Simulation summary

## NaI [Fm-3m]
DFT-HSE06 results
calculated Eg (direct): 4.871 eV
lab value: band gap 5.9 eV (300 K, Tl-activated scintillator)

## ZnSe
GW (G0W0@PBE) results
calculated Eg (direct): 2.364 eV
lab value: band gap 2.7 eV (bulk)

## CaCl₂, ultrathin sheet, bilayer, 180° twist, Cl on top of Cl
DFT-PBE results
calculated Eg (direct): 5.871 eV

## LiPN2 [I-42d]
GW (G0W0@PBEsol) results
calculated Eg (direct): 6.210 eV